Compound	Symmetry	Method	Result
rhombohedral Ho1 Li1 Se2	R-3m	r2SCAN+rVV10	D_calc 6.10 g/cm3; formation energy with respect to competing phases -64 meV/atom
triclinic K1 Mn8 O16	P-1	r2SCAN+U	density of states at the Fermi level 0.19 per eV per atom